CaIr2Ge2 (I4/mmm) by HSE06 -> cell volume V 178.6 Å³, number of atoms in the cell 10